We ran r2SCAN on Au3Sb2 [No. 164] and found that its antimony electric field gradient (V_zz) is -2.51 ×10²¹ V/m², its electric field gradient asymmetry η at the antimony nucleus is 0.00, its modulus of the antimony nuclear quadrupole coupling e²Qq/h is 32.9 MHz and its highest-frequency Sb NQR line is 9.88 MHz.

When the (100) Ca3RhC4 surface [No. 12] is calculated with r2SCAN, the surface energy is 0.89 J m⁻².

When a native vanadium interstitial in tetragonal scheelite BiVO4 [No. 88] is calculated with r2SCAN with HSE06 band edges, the number of unpaired electrons (q = +5) is 0.00, the number of unpaired electrons (q = +4) is 1, the number of unpaired electrons (q = +3) is 2, the number of unpaired electrons (q = +2) is 3, the number of unpaired electrons (q = +1) is 2 and the number of unpaired electrons (q = 0) is 3.

When the (110) surface of MgB2C2 [Pnnm] (ending in B over C and B, from the bulk band edges) is calculated with r2SCAN, the E_vac − E_CBM is 2.19 eV.

We ran r2SCAN on Hf4RhGa [No. 97] and found that its calculated band gap E_g is 0.00 eV.

When ThFe2GeSi [I4mm] is calculated with r2SCAN, the largest atomic magnetic moment is 2.46 μB, the magnetization is 0.00 T, the abs((N_↑ − N_↓)/(N_↑ + N_↓)) at E_F is 0.00 % and the E(lowest non-FM order) − E(FM) is -28.2 meV per magnetic atom.

When Ca3Ni3PdO8 [No. 166] is calculated with r2SCAN+U, the elastic stiffness C11 is 249 GPa, the elastic stiffness C12 is 98.4 GPa, the elastic stiffness C13 is 86.8 GPa, the elastic stiffness C33 is 236 GPa, the elastic stiffness C44 is 77.8 GPa and the elastic stiffness C14 is -6.4 GPa.

We ran r2SCAN+rVV10 on amorphous Si62Al38 oxynitride with 10% N (remark: a learned potential made the glass) and found that its dens. is 2.69 g/cm3.

We ran EAM (force field) on Co3Ni2 [No. 164] (remark: without LO-TO splitting) and found that its top zone-centre optical mode is 317 1/cm.

We ran r2SCAN+rVV10 on ScAsTe [Pnma] and found that its calculated band gap E_g is 0.30 eV.

When cubic Cs2SnCl6(111) with a rhombohedral BaGeF6(11-20) overlayer is calculated with r2SCAN+rVV10, the W_sep is 0.291 J m⁻², the shortest film–substrate distance is 2.91 Å and the dipole potential step across the interface is 0.658 eV.

When Tl2GeS3 [P-1] is calculated with r2SCAN+rVV10, the electron mass 14° off the [01−1] direction is 0.30 m₀, the electron mass 2° off the [1−1−1] direction is 0.68 m₀ and the effective electron mass at 9° to the a direction is 0.91 m₀.

When L12 MnNi3 [No. 221] (-1% uniaxial strain parallel to [110]) is calculated with PBEsol (remark: without LO-TO splitting), the top zone-centre optical mode is 306 1/cm.

We ran HSE06 on double perovskite Ca3WO6 (-1.2% uniaxial strain parallel to [100]) and found that its optical absorption threshold at 10 per micron is 5.057 eV, its reflectance at 589 nm is 12.00 %, its index of refraction n for 589 nm light is 2.060, its 589 nm extinction coefficient is 0.000, its index of refraction n for 193 nm light is 1.841 and its 193 nm extinction coefficient is 1.579.

When EuFe2P2 [I4/mmm] is calculated with r2SCAN+U, the Θ_CW is -232 K. Experiment gives it a Curie-Weiss temperature of 39 K.

When PtSe [No. 131] is calculated with r2SCAN with spin–orbit coupling (remark: The undoped crystal's own electrons and holes change the coefficient by 10 μV/K or more up to 10¹⁸ per cm³ at 300 K, up to 10¹⁹ at 600 K and up to 10²⁰ at 900 K, and the second set's often at heavier doping and lower temperature too. Those values hang on the gap, and on giving electrons and holes the same relaxation time. r2SCAN usually makes a gap too narrow. HSE06 gives these bands a gap of 1.07 eV), the electrical conductivity per relaxation time σ/τ of the undoped material at room temperature is 0.014 ×10¹⁸ per Ω m s, the electrical conductivity per relaxation time σ/τ of the undoped material at 600 K is 0.63 ×10¹⁸ per Ω m s and the electrical conductivity per relaxation time σ/τ of the undoped material at 900 K is 2.8 ×10¹⁸ per Ω m s.

We ran r2SCAN shifted to the HSE06 gap on Li4TiTe3O12 [No. 3] and found that its refractive index (589 nm, nearly ⊥ bc plane) is 2.03, its refractive index for 589 nm light polarised parallel to the b-axis is 2.09 and its refractive index n for 589 nm light polarised at 10° to the c axis is 2.15.

When CaTa2O4 [No. 57] (temperature: 300, mass of: Ca, mass: 24.3) is calculated with Boltzmann equation in r2SCAN, with Ca's mass set to 24.3, the relative coherence contribution to the lattice thermal conductivity at room temperature (BTE, r2SCAN, one element's mass changed) is 0.65 %, the r2SCAN BTE 4ph share of heat-carrying phonon scattering at room temperature with mass substitution on one element is 2.4 %, the phonon mean free path at 50% cumulative lattice thermal conductivity at room temperature (BTE, r2SCAN, one element's mass changed) is 98.8 nm, the lattice thermal conductivity along the a axis at room temperature from the Boltzmann transport equation in r2SCAN with the atomic mass of one element changed is 52.87 W/(m K), the b-direction κ_ph at room temperature from the Peierls–Boltzmann equation at the r²SCAN level, with one element assigned a different atomic mass is 12.12 W/(m K) and the phonon thermal conductivity in the c direction at room temperature from the BTE with r2SCAN force constants and one element assigned a different mass is 55.30 W/(m K).

We ran HSE06 on the Zr vacancy (VZr) in cubic ZrOS (remark: further charges may be stable) and found that its trap level E_t − E_v (+2/0) is 1.62 eV, its trap depth E_c − E_t (+2/0) is 1.92 eV, its trap level E_t − E_v (0/-4) is 1.69 eV and its trap depth E_c − E_t (0/-4) is 1.85 eV.

When the (10-1) KTlGa2Te3 surface [No. 12] is calculated with r2SCAN+rVV10, the surface energy is 0.30 J m⁻².

When Sc4Rh2PdZn [No. 166] is calculated with r2SCAN, the 3d-projected electron count per Sc site in the occupied bands is 1.8, the band center ε_3d − E_F of occupied Sc states is -2.32 eV, the 4d-projected electron count per Rh site in the occupied bands is 8.5, the band center ε_4d − E_F of occupied Rh states is -2.73 eV, the 4d-projected electron count per Pd site in the occupied bands is 9.3 and the band center ε_4d − E_F of occupied Pd states is -3.92 eV.

We ran r2SCAN on HfTi2S [No. 63] and found that its spectral reflectance R(λ) at 450 nm is 48 %, its spectral reflectance R(λ) at 550 nm is 51 %, its spectral reflectance R(λ) at 633 nm is 52 % and its spectral reflectance R(λ) at 650 nm is 53 %.

When LuMoO4 [No. 15] (600 K) is calculated with r2SCAN+U, the cubic anharmonicity of the forces at classical thermal amplitudes as a percentage of the harmonic term is 21, the 4ph percentage of the scattering rate of heat-carrying modes is 9 and the percent of lattice heat conduction due to interband phonon tunneling is 16.

When a sheet of TaGaOCl4 [C2] (3 layers) is calculated with rVV10, the energy of cleavage is 0.29 J m⁻².

When SnPb2O4 [No. 26] is calculated with HSE06, the calculated band gap E_g is 1.29 eV.

When Hf3Pd2Al4 [No. 12] is calculated with r2SCAN, the volume-normalised absorption cross-section of a small spherical particle in water over 400–700 nm is 16 μm²/μm³ and the volume-normalised absorption cross-section of a small spherical particle in water over 700–1350 nm is 6.1 μm²/μm³.

When CsPH2Cl8 [No. 2] is calculated with HSE06, the calculated band gap E_g is 3.36 eV.

We ran r2SCAN on Ag9Zn2Al [No. 123] (remark: metallic, and in good metals electrons carry most of the heat) and found that its bulk/shear modulus ratio is 3.57, its longitudinal wave velocity is 3.94 km s⁻¹, its shear wave velocity is 1.78 km s⁻¹, its mean sound speed is 2.00 km s⁻¹, its Debye characteristic temperature is 234 K and its amorphous limit of the lattice thermal conductivity is 0.64 W/(m K).

When RbClO3 [No. 160] is calculated with r2SCAN, the 4p-projected electron count per Rb site in the occupied bands is 6.0, the occupied Rb 4p band centre relative to the VBM is -8.55 eV, the 3p-projected electron count per Cl site in the occupied bands is 2.4, the occupied Cl 3p band centre relative to the VBM is -6.66 eV, the 2p-projected electron count per O site in the occupied bands is 4.8 and the occupied O 2p band centre relative to the VBM is -2.65 eV.

We ran HISS+SOC on the (10-10) surface of RbLi2SbBr6 [R-3] (7.9 Å film) (remark: doubtful: it includes the strain energy of another functional's geometry) and found that its surface energy is 0.12 J m⁻².

We ran HSE06+BSE on a 2D slab of Mg2SeI2 [No. 164] (1L nanosheet) and found that its binding energy E_bind of the lowest momentum-direct exciton is 0.665 eV and its lowest dipole-allowed exciton energy is 3.284 eV.

We ran r2SCAN+rVV10 on RbAg2TcCl8 [No. 2] and found that its magnetization M is 0.00 μ_B/atom.